monoclinic NaLiScF5 (C2/c)
functional: HSE06
calculated band gap: 9.13 eV

monoclinic Ba2Ir3O8(110) slab (C2/m), 5.6 Å film
functional: LDA
calculated band gap: 0.00 eV

tetragonal NbVB(100) slab (I4/mmm), 6.6 Å film
functional: PBEsol
calculated band gap: 0.00 eV

Na6ICl5 (C2/m)
functional: HSE06
calculated band gap: 5.55 eV

Li2CaGdF8 (I-4)
functional: HSE06
calculated band gap: 0.00 eV

orthorhombic Sc2Ru3Al(010) slab (Cmmm), 6.6 Å film
functional: HSE06
calculated band gap: 0.00 eV

cubic NaYNiH6 (F-43m)
functional: HSE06
calculated band gap: 0.91 eV

hexagonal CsNaSe (P-6m2)
functional: HSE06
calculated band gap: 2.56 eV

trigonal Cd2Hg2STe3 (P3m1), -0.5% biaxial strain in the (0001) plane
functional: PBE0-1/3+SOC
calculated band gap: 1.03 eV

trigonal Nb10Ge6P (P-31m)
functional: r²SCAN
calculated band gap: 0.00 eV

monoclinic Sc4SSeTe4 (Cm)
functional: HSE06+D3(BJ)
calculated band gap: 1.27 eV

cubic HfRu3C (Pm-3m)
functional: HSE06
calculated band gap: 0.00 eV

Rh2Co3PtAl2 (Pmmm)
functional: HISS
calculated band gap: 0.00 eV

orthorhombic SnTe (stannous telluride) (Pnma)
functional: r²SCAN
calculated band gap: 0.62 eV
measured: SnTe (NaCl type, Fm-3m): band gap = 0.18 eV (300 K)

orthorhombic LiSr3Ti5Ta3O21 (Cmc21)
functional: HSE06
calculated band gap: 4.00 eV

Ag2TcCl4F2 (C2/m)
functional: r2SCAN+rVV10
calculated band gap: 1.45 eV